DFT results

formula  space group  system  method  remark  result
O₁₂S₃Sb₂  P2₁/c, No. 14  -  HSE  -  computed band gap 5.58 eV
amorphous Hf64Zr36 oxide  -  -  r2SCAN+rVV10  a learned potential made the glass  c_v (harmonic, 500 K) 0.374 J/(g K); c_v (harmonic, 600 K) 0.386 J/(g K)
stannite Cu₂HgS₄Sn  -  Gd_Hg  r2SCAN with HSE06 band edges  further charges may be stable; 4f levels left out  trap level E_t − E_v (1+/0) 0.69 eV; trap depth E_c − E_t (1+/0) 0.00 eV
CoRuWTe6  Pnma  -  r2SCAN+rVV10  -  calculated density 8.86 g cm⁻³; energy relative to competing phases 126 meV atom⁻¹; cohesive energy E_c 4.01 eV per atom; total DOS at the Fermi energy 0.26 per eV per atom
BaNiRhP2  I-4m2  -  GGA-PBEsol  -  bulk modulus B 85 GPa
IrMgY₄  F4̄3m, No. 216  -  r²SCAN  -  shear modulus of elasticity 23.0 GPa; Young's modulus of elasticity 60.8 GPa; Poisson's ratio σ 0.32; calculated density 5.79 g cm⁻³; B 57.9 GPa; universal anisotropic index 0.09
Fe₄Hf₃Sn  R3̄m, No. 166  -  rVV10  -  computed lowest direct bandgap 0.211 eV
CFe₆Ga₂  P4/mmm, No. 123  -  r²SCAN  -  shear modulus of elasticity 64 GPa; Young's modulus of elasticity 170 GPa